DFT results

## Y₃Co₃Si₇ in Amm2
r2SCAN results
spin polarization of the current (negative for minority spin): 0.0 %
lowest intraband plasma frequency over all polarization directions: 2.05 eV
ħω_p (largest principal component): 4.05 eV
resistivity scaling figure of merit ρ_0 × λ: 18.0 10⁻¹⁶ Ω m²
resistivity–mean free path product along the most favorable axis: 13.2 10⁻¹⁶ Ω m²
highest ρλ among the transport axes: 43.9 10⁻¹⁶ Ω m²

## CsPd₅BiS₂ in Amm2
r2SCAN+rVV10 results
spin polarization of the current (negative for minority spin): 0.0 %
rms Fermi velocity: 5.37 10⁵ m/s
lowest intraband plasma frequency over all polarization directions: 0.23 eV
resistivity scaling figure of merit ρ_0 × λ: 21.8 10⁻¹⁶ Ω m²
resistivity–mean free path product along the most favorable axis: 14.3 10⁻¹⁶ Ω m²
ħω_p (largest principal component): 4.41 eV